DFT results

tetragonal Mn$_2$SiO$_4$ (space group I-42d, #122); a study of an altermagnet's splitting in HSE06 (with r2SCAN+U's k-mesh correction) (remark: from a coarse k-mesh); mean altermagnetic spin-splitting energy calculated with the HSE06 hybrid functional 0.028 eV